Nb2NiAs (space group P2_1/m) by r²SCAN -> incompressibility 206 GPa